Simulation summary

We ran r²SCAN on NbFe6Ge6 [P6/mmm] and found that its colour CIELAB (L*) is 78, its colour CIELAB (a*) is 2, its colour CIELAB (b*) is 0.00 and its colour CIELAB (C*) is 2.

When Y4Sb3Te [Pm-3m] is calculated with r2SCAN+rVV10, the colour CIELAB (L*) is 66, the colour CIELAB (a*) is -2, the colour CIELAB (b*) is -2 and the colour CIELAB (C*) is 2.

When Y2Co3P4 [P-4m2] is calculated with r²SCAN, the colour CIELAB (L*) is 72, the colour CIELAB (a*) is 2, the colour CIELAB (b*) is 1 and the colour CIELAB (C*) is 3.

When palladium diarsenide [Pnnm] is calculated with r²SCAN, the colour CIELAB (L*) is 79, the colour CIELAB (a*) is 1, the colour CIELAB (b*) is -3 and the colour CIELAB (C*) is 3.

We ran r²SCAN on YbAgGa2 [Pnma] and found that its colour CIELAB (L*) is 79, its colour CIELAB (a*) is 2, its colour CIELAB (b*) is -4 and its colour CIELAB (C*) is 5.

We ran r²SCAN on Ca3Ag2Sn3 [Cmcm] and found that its colour CIELAB (L*) is 78, its colour CIELAB (a*) is -4, its colour CIELAB (b*) is 1 and its colour CIELAB (C*) is 4.

We ran r²SCAN on Pa2H2SeS [P-3m1] and found that its colour CIELAB (L*) is 61, its colour CIELAB (a*) is 4, its colour CIELAB (b*) is 10 and its colour CIELAB (C*) is 11.

When La2YFeBi [P4/mmm] is calculated with r2SCAN+rVV10, the colour CIELAB (L*) is 74, the colour CIELAB (a*) is 4, the colour CIELAB (b*) is -1 and the colour CIELAB (C*) is 5.

When Zr5Co2Ir [I4/mcm] is calculated with r²SCAN, the colour CIELAB (L*) is 80, the colour CIELAB (a*) is 1, the colour CIELAB (b*) is 3 and the colour CIELAB (C*) is 3.

When MgHfZr2C [P4/mmm] is calculated with r²SCAN, the colour CIELAB (L*) is 74, the colour CIELAB (a*) is 0.00, the colour CIELAB (b*) is -3 and the colour CIELAB (C*) is 3.

We ran r²SCAN on TiTa2Ir [Ama2] and found that its colour CIELAB (L*) is 84, its colour CIELAB (a*) is 0.00, its colour CIELAB (b*) is -1 and its colour CIELAB (C*) is 1.

When LaPtAlSi2 [I4mm] is calculated with r²SCAN, the colour CIELAB (L*) is 79, the colour CIELAB (a*) is 0.00, the colour CIELAB (b*) is 4 and the colour CIELAB (C*) is 4.